Cu2MgMnS4 in I-42m was studied in HSE06, where its calculated energy gap for one spin direction equals 3.86 eV.
Within HSE06, Ba5Pu3O12 in P-62m is found to have a calculated energy gap for one spin direction of 4.41 eV.
Within HSE06, Cu2MnGaTe4 in I-42m is found to have a calculated energy gap for one spin direction of 1.65 eV.
Within HSE06, Sr3Fe2TiO9 in P4/mmm is found to have a calculated energy gap for one spin direction of 1.87 eV.
Within HSE06, EuAgAs in P63/mmc is found to have a calculated energy gap for one spin direction of 0.70 eV.
Within HSE06, Ca2Ta2O6F in Fd-3m is found to have a calculated energy gap for one spin direction of 5.16 eV.
Within HSE06, Th3PN6 in Cmc21 is found to have a calculated energy gap for one spin direction of 3.68 eV.
Within HSE06, BaLa4Mn5O15 in C2/m is found to have a calculated energy gap for one spin direction of 4.60 eV.
Li4Pu3ZrSe8 in R-3m was studied in HSE06, where its calculated energy gap for one spin direction equals 2.73 eV.
PaTi4S8 in R-3m was studied in HSE06, where its calculated energy gap for one spin direction equals 1.06 eV.
NpN2 in Fm-3m was studied in HSE06, where its calculated energy gap for one spin direction equals 2.51 eV.
Within HSE06, Ca2MnAlSe5 in Cmc21 is found to have a calculated energy gap for one spin direction of 2.80 eV.
Cs2Pa2USe6 in C2/m was studied in HSE06, where its calculated energy gap for one spin direction equals 3.31 eV.
Within HSE06, U3Co3Sb4 in I-43d is found to have a calculated energy gap for one spin direction of 1.07 eV.
Within HSE06, CaRuO3 in I4/mcm is found to have a calculated energy gap for one spin direction of 1.73 eV.
Within HSE06, Ba3Ni2NpO9 in P-3m1 is found to have a calculated energy gap for one spin direction of 3.85 eV.
AgPbMn2Cl8 in P-1 was studied in HSE06, where its calculated energy gap for one spin direction equals 4.72 eV.
LaEuH5 in I41md was studied in HSE06, where its calculated energy gap for one spin direction equals 2.06 eV.
Within HSE06, BiMn6O8(PO4) in F-43m is found to have a calculated energy gap for one spin direction of 4.22 eV.
Within HSE06, UAm6O12 in R-3 is found to have a calculated energy gap for one spin direction of 5.59 eV.
Within HSE06, Np2O4F in R-3m is found to have a calculated energy gap for one spin direction of 5.15 eV.
EuMgGe in Pnma was studied in HSE06, where its calculated energy gap for one spin direction equals 0.44 eV.
Ce3IBr7 in P3m1 was studied in HSE06, where its calculated energy gap for one spin direction equals 4.82 eV.
CuMg14VO16 in Pmmm was studied in HSE06, where its calculated energy gap for one spin direction equals 4.22 eV.